V<sub>2</sub>MgS<sub>3</sub> in No. 194 by PBEsol+DMFT at 600 K, paramagnetic -> largest instantaneous local magnetic moment along one axis from DMFT 3.02 μ_B, largest PM-state long-lived site magnetic moment along one axis calculated with DMFT 2.89 μ_B, PM-phase electronic gap within DMFT 1.3 eV